DFT results

When Ba3RhNb4O15 (barium rhodium niobium oxide) [#127] is calculated with DFT (r2SCAN), the conventional cell volume (Z = 2) is 629.3 Å³ and the volume per atom is 13.68 Å³.
When Pd [#225] is calculated with PET-OMAD-S (machine-learned potential), the conventional cell volume (4 atoms) is 58.14 Å³ and the volume per atom is 14.54 Å³.
When rock-salt SrO [Fm-3m] is calculated with PET-MAD-S 1.6+D3(BJ) (machine-learned potential), the unit cell volume (8 atoms) is 136.1 Å³ and the volume per atom is 17.02 Å³.
When PbCaHf2O6 (lead calcium hafnium oxide) [#123] is calculated with r2SCAN+rVV10, the unit cell volume is 137.4 Å³, the number of atoms in the cell is 10 and the volume per atom is 13.74 Å³.
When PdCu5P (palladium copper phosphide) [#123] is calculated with revTPSS, the volume of the conventional unit cell (Z = 1) is 88.19 Å³ and the volume per atom is 12.60 Å³.
We ran DFT-PBEsol on CaNiPH [#186] and found that its cell volume (8 atoms) is 115.9 Å³ and its volume per atom is 14.48 Å³.
When NaLaMgWO6 [#12] is calculated with DFT (r2SCAN), the cell volume V (Z = 4) is 479.2 Å³ and the volume per atom is 11.98 Å³.
We ran DFT (LDA) on BI3 [P63/m] and found that its cell volume (8 atoms) is 269.7 Å³ and its volume per atom is 33.71 Å³.
When Sr2Rh4InGa3 intermetallic [#115] is calculated with DFT (r2SCAN), the unit cell volume is 197.6 Å³, the number of formula units Z is 1 and the volume per atom is 19.76 Å³.
We ran r2SCAN+D3 on SrGa2O4 [P21/c] and found that its volume of the conventional unit cell (Z = 8) is 794.1 Å³ and its volume per atom is 14.18 Å³.
When MgZnO2 (magnesium zinc oxide) [#99] is calculated with rev-vdW-DF2, the unit cell volume is 61.65 Å³ and the number of formula units Z is 1.
When TaW2Mo2 [C2/m] is calculated with EAM (force field), the conventional cell volume is 161.7 Å³ and the number of atoms in the cell is 10.
We ran DFT-PBEsol on UAs2 [Pnma] and found that its volume of the unit cell is 247.7 Å³, its number of atoms in the cell is 12 and its volume per atom is 20.64 Å³.
We ran PET-OMAD-S (machine-learned potential) on Ba2ZrTiO6 (barium zirconium titanium oxide) [#123] and found that its unit cell volume is 135.7 Å³, its number of formula units Z is 1 and its volume per atom is 13.57 Å³.
When WMoPtAl [F-43m] is calculated with DFT (r2SCAN), the conventional cell volume (Z = 4) is 243.3 Å³.
We ran DFT (r2SCAN) on InBPAs [#25] and found that its cell volume is 76.18 Å³ and its number of formula units Z is 1.
When CeIrPt2 intermetallic [#123] is calculated with DFT (r2SCAN), the cell volume V (Z = 1) is 69.56 Å³.
When SrNiAlGe2 [I4mm] is calculated with AM05, the volume of the conventional unit cell is 187.7 Å³, the number of atoms in the cell is 10 and the volume per atom is 18.77 Å³.
When Ga3AlAs2N2 [P3m1] is calculated with PET-OMat-S (machine-learned potential), the conventional cell volume (8 atoms) is 138.2 Å³.
When TaPt7 intermetallic [#12] is calculated with DFT (r2SCAN), the unit-cell volume is 247.4 Å³ and the number of atoms in the cell is 16.
We ran DFT (r2SCAN) on Li4NiWO6 (lithium nickel tungsten oxide) [#5] and found that its volume of the conventional unit cell is 212.9 Å³ and its number of formula units Z is 2.
We ran DFT-PBEsol on Pb2SSe [R-3m] and found that its cell volume V (hexagonal axes, 12 atoms) is 323.3 Å³.
We ran DFT-PBEsol on Mn5NiCo4 intermetallic [#123] and found that its volume of the conventional unit cell is 112.6 Å³ and its number of formula units Z is 1.
When In3P2Sb [#119] is calculated with DFT-PBEsol, the unit cell volume (Z = 2) is 338.9 Å³.
We ran optB88-vdW on GaBN2 [#115] and found that its cell volume V (Z = 1) is 34.74 Å³.
When BiPd2RhTe2 (bismuth palladium rhodium telluride) [#62] is calculated with DFT-PBEsol, the cell volume V is 501.6 Å³ and the number of formula units Z is 4.
When ilmenite CdSnO3 [R-3] is calculated with vdW-DF, the unit cell volume (hexagonal axes, 30 atoms) is 428.3 Å³.
When SbAl3P3As [Pmm2] is calculated with MACE-MPA-0 (machine-learned potential), the unit cell volume (Z = 1) is 184.9 Å³ and the volume per atom is 23.12 Å³.
We ran DFT-PBE on ψ-Au3In2 and found that its unit-cell volume (Z = 1) is 110.0 Å³ and its volume per atom is 22.00 Å³.
When ScIr3B4 (scandium iridium boride) [#176] is calculated with DFT (r2SCAN), the unit cell volume is 172.0 Å³, the number of formula units Z is 2 and the volume per atom is 10.75 Å³.
When NaCaAu2Sb2 (sodium calcium gold antimonide) [#156] is calculated with r2SCAN+rVV10, the unit-cell volume (6 atoms) is 139.6 Å³.
We ran MACE-MPA-0 (machine-learned potential) on Cd3ZnO4 (cadmium zinc oxide) [#65] and found that its volume of the conventional unit cell is 204.7 Å³ and its number of formula units Z is 2.